Q: What does the study of adsorption in HSE06 (starting from r2SCAN+rVV10's structures) give for the (100) face of CuGaSiTe4 (space group I-4) (slab: large)?
A: The adsorption energy of CO by HSE06 is -0.57 eV.

Task: estimate the the study of adsorption in HSE06 (starting from r2SCAN+rVV10's structures) result for the (101) face of SbSeI (antimony selenide iodide) (space group Pnma).
Answer: adsorption energy of CO by HSE06 -0.06 eV